According to DD-RSH-CAM, F on the O site (FO) in orthorhombic Sr(OH)2 (space group Pnma) has a (−/+) CTL above the VBM of 6.09 eV and a (−/+) CTL below the CBM of 2.47 eV.

At the hybrid DFT (HSE06) level, Cr on the W site (CrW) in hexagonal WMoSe2S2 (space group P-6m2) shows a (−/0) CTL above the VBM of 0.40 eV and a (−/0) CTL below the CBM of 0.85 eV.

According to hybrid DFT (HSE06), a Se antisite on the Ga site (SeGa) in triclinic GaPSeS3 (space group P1) has a (+/2+) CTL above the VBM of 0.00 eV, a (+/2+) CTL below the CBM of 3.13 eV, a (0/+) CTL above the VBM of 0.96 eV, a (0/+) CTL below the CBM of 2.18 eV, a (−/0) CTL above the VBM of 1.38 eV and a (−/0) CTL below the CBM of 1.75 eV.

According to hybrid DFT (HSE06), In on Cd's site in Cd3BeSe4 (space group P-43m) has a (0/+) CTL above the VBM of 2.10 eV and a (0/+) CTL below the CBM of 0.02 eV.

According to DD-RSH-CAM, Se vacancy in Zn3SeS2 (space group Cc) has a (0/2+) CTL above the VBM of 1.96 eV, a (0/2+) CTL below the CBM of 1.69 eV, a (−/0) CTL above the VBM of 3.07 eV, a (−/0) CTL below the CBM of 0.58 eV, a (2−/−) CTL above the VBM of 3.22 eV and a (2−/−) CTL below the CBM of 0.43 eV.

At the r2SCAN with HSE06 band edges level, O on P's site in KSi2P3 (space group C2/c) (site 8f at 0.17 0.06 0.94) shows a (0/+) CTL above the VBM of 1.64 eV and a (0/+) CTL below the CBM of 0.04 eV.

According to hybrid DFT (HSE06), an Ag vacancy (VAg) in monoclinic AgMgGaSe3 (space group Cm) (remark: further charges may be stable) has a (−/0) CTL above the VBM of 0.15 eV and a (−/0) CTL below the CBM of 1.15 eV.

According to hybrid DFT (HSE06), In on the Cd site (InCd) in zinc-blende CdS (space group F-43m) (remark: further charges may be stable) has a (0/+) CTL above the VBM of 2.08 eV and a (0/+) CTL below the CBM of 0.03 eV. In experiments on CdS (P63mc), the defect level below the conduction band is 33.8 meV, or 0.0338 eV (for In, donor).

At the r2SCAN+rVV10 with HSE06 band edges level, C on N's site in h-BN (space group P63/mmc) (remark: further charges may be stable; The perfect crystal gains by a distortion that a defect or a carrier set off in another calculation, so it is probably unstable at 0 K, and these numbers are for the undistorted form) shows a (−/0) CTL above the VBM of 2.46 eV and a (−/0) CTL below the CBM of 2.41 eV.

At the hybrid DFT (HSE06) level, F on the O site (FO) in tetragonal GaO (space group P41212) (remark: further charges may be stable) shows a (−/+) CTL above the VBM of 3.16 eV and a (−/+) CTL below the CBM of 1.70 eV.

At the r2SCAN with HSE06 band edges level, interstitial H in Ag2Al2Se3S (space group C2) shows a (−/+) CTL above the VBM of 1.52 eV and a (−/+) CTL below the CBM of 0.98 eV.

At the r2SCAN with HSE06 band edges level, Sn on the In site (SnIn) in stannite-type CuZn2InSe4 shows a (0/+) CTL above the VBM of 1.21 eV and a (0/+) CTL below the CBM of 0.22 eV.

According to r2SCAN+rVV10 with HSE06 band edges, Al on the Mg site (AlMg) in rhombohedral MgGa2Se2S2 (space group R-3m) has a (0/+) CTL above the VBM of 2.35 eV and a (0/+) CTL below the CBM of 0.03 eV.

At the r2SCAN with HSE06 band edges level, Ni on the Sc site (NiSc) in orthorhombic Y3ScO6 (space group Cmc21) shows a (−/0) CTL above the VBM of 2.11 eV, a (−/0) CTL below the CBM of 3.29 eV, a (2−/−) CTL above the VBM of 3.35 eV, a (2−/−) CTL below the CBM of 2.04 eV, a (3−/2−) CTL above the VBM of 4.83 eV and a (3−/2−) CTL below the CBM of 0.56 eV.

According to r2SCAN+rVV10 with HSE06 band edges, an Ag vacancy (VAg) in tetragonal AgCd2GaSe4 (space group I-42m) has a (−/0) CTL above the VBM of 0.07 eV and a (−/0) CTL below the CBM of 1.38 eV.

According to DFT (r2SCAN), S on N's site in amorphous AlN (mean over sites) (remark: the same calculation in HSE06 failed its lab check in oxides; a learned potential made the glass) has a (+/2+) CTL above the VBM of -0.29 eV, a (0/+) CTL above the VBM of 2.28 eV, a (−/0) CTL above the VBM of 2.36 eV and a (−/+) CTL above the VBM of 2.32 eV.